Computed values

Crystal; Symmetry; Theory; Unit cell volume [Å³]; Number of formula units Z
cubic V₆FeAl; Pm-3; DFT-r2SCAN; 104.3; 1